{"compound": "Mo3Ta on amorphous SiO2", "method": "r2SCAN", "remark": "a learned potential made the glass", "effective work function [eV]": 3.97, "work function of the parted electrode [eV]": 4.03, "unrelaxed work of separation [J/m²]": 1.92}